r²SCAN+rVV10 run on Ba4Zr3S10 (space group I4/mmm) (remark: without LO-TO splitting) finished: highest zone-center phonon frequency = 407 cm⁻¹
HSE12s run on dititanium nitride (Ti2N) (space group P-3m1, #164) (remark: without LO-TO splitting) finished: highest zone-center phonon frequency = 592 cm⁻¹
PET-OMat-S+D3(BJ) (machine-learned potential) run on BaCaPCl (space group R3m, #160) (remark: without LO-TO splitting) finished: highest zone-center phonon frequency = 255 cm⁻¹
PBEsol run on RbGaTe2 (space group I4/mcm, #140) (remark: without LO-TO splitting) finished: highest zone-center phonon frequency = 222 cm⁻¹